Task: estimate the DFT-r2SCAN result for Co<sub>6</sub>Sn<sub>5</sub>B<sub>2</sub> (P-62m).
Answer: energy above the ground-state hull 89 meV/atom, cohesive energy of the solid 4.39 eV per atom, D(E<sub>F</sub>) 0.31 per eV per atom, bare electronic specific heat coefficient γ 9.4 mJ/(mol K²), mass per unit volume 8.92 g cm⁻³ and formation energy with SOC 0.002 eV per atom

Task: estimate the DFT-r2SCAN result for PdSb<sub>2</sub> with cobalt occupying 1 out of 8 palladium sites and gallium occupying 5 out of 16 antimony sites (remark: it fails the test of stability).
Answer: volume change on formation from the elements -6.42 %, formation enthalpy -0.2542 eV/atom and decomposition energy (compound minus competing phases) 0.1451 eV/atom

Q: What does r2SCAN, quasi-harmonic to first order, at constant pressure, with the electrons' part, if any give for antiperovskite Y<sub>3</sub>TlC?
A: The r2SCAN-calculated heat capacity Cp at 300 K is 115.5 J/(mol K).

Task: estimate the PBEsol+DMFT result for LaCoGe (P4/nmm).
Answer: γ 19.911 mJ/(mol K²)

Q: What does DFT-r2SCAN give for La<sub>2</sub>MgPd<sub>4</sub>Ga<sub>3</sub> (P-4m2)?
A: The energy above the ground-state hull is 22 meV/atom, the cohesive energy of the solid is 4.27 eV per atom, the D(E<sub>F</sub>) is 0.63 per eV per atom, the bare electronic specific heat coefficient γ is 14.8 mJ/(mol K²) and the mass per unit volume is 7.78 g cm⁻³.

Task: estimate the PBEsol+DMFT result for the (101) surface of Sc3PdGa2 (P4/mmm) (9.4 Å film).
Answer: γ 11.370 mJ/(mol K²)

Q: What does DFT-r2SCAN give for BaRhSn (P2<sub>1</sub>/c)?
A: The energy above the ground-state hull is 0.0 meV/atom, the cohesive energy of the solid is 4.25 eV per atom, the D(E<sub>F</sub>) is 0.51 per eV per atom, the bare electronic specific heat coefficient γ is 3.63 mJ/(mol K²), the mass per unit volume is 6.78 g cm⁻³ and the formation energy with SOC is -0.675 eV per atom.

Q: What does DFT-r2SCAN give for famatinite-type Cu<sub>3</sub>AsSe<sub>4</sub>?
A: The energy above the ground-state hull is 0.0 meV/atom, the cohesive energy of the solid is 3.28 eV per atom, the D(E<sub>F</sub>) is 0.24 per eV per atom, the bare electronic specific heat coefficient γ is 4.48 mJ/(mol K²) and the mass per unit volume is 5.64 g cm⁻³.
In experiments on Cu3AsSe4 (I-42m), the density is 5.61 g/cm³.

Task: estimate the r2SCAN+U result for Li2UBr6 (C2/m).
Answer: constant-volume heat capacity (Cv, 50 K) 114.3 J/(mol K), constant-volume heat capacity (Cv, 100 K) 173.7 J/(mol K), constant-volume heat capacity (Cv, 200 K) 207.9 J/(mol K), constant-volume heat capacity (Cv, 298 K) 216.9 J/(mol K), constant-volume heat capacity (Cv, 600 K) 222.3 J/(mol K) and constant-volume heat capacity (Cv, 1000 K) 224.1 J/(mol K)

Q: What does DFT-r2SCAN give for Zr2Cu3 (P4/nmm)?
A: The energy above the ground-state hull is 59 meV/atom, the cohesive energy of the solid is 4.74 eV per atom, the D(E<sub>F</sub>) is 0.34 per eV per atom, the bare electronic specific heat coefficient γ is 3.95 mJ/(mol K²) and the mass per unit volume is 7.69 g cm⁻³.
Measurements on Zr2Cu3 (amorphous) find a Sommerfeld coefficient of 3.4 ×10⁻⁴ k_B/K per atom (specific heat).

Task: estimate the DFT-r2SCAN result for Ba<sub>4</sub>Ni<sub>3</sub>CoS<sub>8</sub> (Amm2).
Answer: energy above the ground-state hull 29 meV/atom, cohesive energy of the solid 4.59 eV per atom, D(E<sub>F</sub>) 0.31 per eV per atom, bare electronic specific heat coefficient γ 11.7 mJ/(mol K²) and mass per unit volume 4.78 g cm⁻³

Q: What does DFT-r2SCAN give for Cu2BeSiSe4 (I-42m)?
A: The constant-volume heat capacity (Cv, 50 K) is 53.6 J/(mol K), the constant-volume heat capacity (Cv, 100 K) is 109.6 J/(mol K), the constant-volume heat capacity (Cv, 200 K) is 160.8 J/(mol K), the constant-volume heat capacity (Cv, 298 K) is 179.2 J/(mol K), the constant-volume heat capacity (Cv, 600 K) is 193.6 J/(mol K) and the constant-volume heat capacity (Cv, 1000 K) is 197.6 J/(mol K).

Task: estimate the DFT-r2SCAN result for La<sub>11</sub>V<sub>4</sub>O<sub>26</sub> (P-1).
Answer: energy above the ground-state hull 0.0 meV/atom, cohesive energy of the solid 6.77 eV per atom, D(E<sub>F</sub>) 0.22 per eV per atom, bare electronic specific heat coefficient γ 21.7 mJ/(mol K²) and mass per unit volume 5.43 g cm⁻³

Task: estimate the DFT-r2SCAN result for LaIn (P4/mmm).
Answer: energy above the ground-state hull 21 meV/atom, cohesive energy of the solid 3.80 eV per atom, D(E<sub>F</sub>) 0.61 per eV per atom, bare electronic specific heat coefficient γ 2.86 mJ/(mol K²) and mass per unit volume 6.87 g cm⁻³

Q: What does DFT-r2SCAN give for Zr10WSb5 (I422)?
A: The energy above the ground-state hull is 40 meV/atom, the cohesive energy of the solid is 5.51 eV per atom, the D(E<sub>F</sub>) is 0.77 per eV per atom, the bare electronic specific heat coefficient γ is 29.1 mJ/(mol K²), the mass per unit volume is 8.02 g cm⁻³ and the formation energy with SOC is -0.657 eV per atom.

Q: What does DFT-r2SCAN give for La<sub>2</sub>YSi<sub>2</sub> (P4/mbm)?
A: The energy above the ground-state hull is 42 meV/atom, the cohesive energy of the solid is 4.98 eV per atom, the D(E<sub>F</sub>) is 0.28 per eV per atom, the bare electronic specific heat coefficient γ is 3.30 mJ/(mol K²) and the mass per unit volume is 5.08 g cm⁻³.